First-principles data

Crystal & Symmetry & System & Theory & Remark & Result & experiment \\
\hline
Ba2TiS4 & Pnma & Cl on S's site, site 4c at 0.02 0.25 0.91 & HSE06 & further charges may be stable & transition level ε(+/0) measured from the VBM 2.26 eV; transition level ε(+/0) measured down from the CBM 0.70 eV & - \\
bixbyite indium oxide & - & pair made of a F interstitial defect and a substitutional Hf impurity at the In site & r²SCAN & Hf_In–F_i can rearrange into a lower defect & transition level ε(+/0) measured from the VBM 0.06 eV & - \\
Au2O3 & Fdd2 & interstitial Cu & HSE06 & - & transition level ε(2+/+) measured from the VBM 0.47 eV; transition level ε(2+/+) measured down from the CBM 2.05 eV; transition level ε(+/0) measured from the VBM 2.33 eV; transition level ε(+/0) measured down from the CBM 0.18 eV & - \\
alpha-alumina & No. 167 & pair made of a Cu interstitial defect and a substitutional C impurity at the O site & HSE06 & the host may rearrange around C_O–Cu_i(+3); a level of C_O–Cu_i may be missing & transition level ε(3+/+) measured from the VBM 2.41 eV; transition level ε(3+/+) measured down from the CBM 5.70 eV & - \\
orthorhombic LiNb$_{3}$O$_{8}$ (lithium triniobate) & No. 63 & substitutional W impurity at the Nb site, site 8f at 0 0.13 0.56 & r²SCAN with HSE06 band edges & further charges may be stable & transition level ε(+/0) measured from the VBM 3.49 eV & - \\
rhombohedral PtS$_{2}$ (platinum disulfide) & No. 166 & missing Pt atom & HSE06 & - & transition level ε(+/0) measured from the VBM 0.68 eV; transition level ε(+/0) measured down from the CBM 1.08 eV; transition level ε(0/-) measured from the VBM 1.10 eV; transition level ε(0/-) measured down from the CBM 0.66 eV; transition level ε(-/2-) measured from the VBM 1.55 eV; transition level ε(-/2-) measured down from the CBM 0.21 eV & - \\
8H-silicon carbide & - & substitutional Al impurity at the C site, site 2b at 1/3 2/3 0.22 & r²SCAN with HSE06 band edges & further charges may be stable & transition level ε(0/-) measured from the VBM 1.96 eV; transition level ε(0/-) measured down from the CBM 0.69 eV & SiC (4H, P63mc): defect level above the valence band 183 meV (for Al, 300 K, acceptor); SiC (phase not stated): defect level above the valence band 250 meV (for Al, acceptor, activation energy at low doping) \\
CuAlP2Se6 & R3 & Br on Se's site, site 9b at 0.01 0.35 0.15 & HSE06 & - & transition level ε(+/-) measured from the VBM 1.12 eV; transition level ε(+/-) measured down from the CBM 1.14 eV & - \\
cubic BeCd$_{3}$Se$_{4}$ & No. 215 & substitutional Br impurity at the Se site & r²SCAN+rVV10 with HSE06 band edges & - & transition level ε(+/0) measured from the VBM 2.10 eV; transition level ε(+/0) measured down from the CBM 0.02 eV & - \\